DFT results

| Crystal | Symmetry | Functional | Calculated bandgap [eV] |
|---|---|---|---|
| tetragonal Rh₄Mg₃As | I4/mmm | r2SCAN | 0.0 |